* vanadium monoxide (Pmmn): the spin-polarised Bethe-Salpeter equation (on G0W0's levels from HSE06) energy of the lowest d-d exciton by the Bethe-Salpeter equation 1.50 eV